First-principles data

PBE predicts that rhombohedral VWC2 (space group R3m) has a density of 11.01 g cm⁻³, a formation energy with respect to competing phases of 50 meV/atom, an atomization energy per atom of 7.66 eV atom⁻¹ and a density of states at the Fermi level of 0.41 per eV per atom.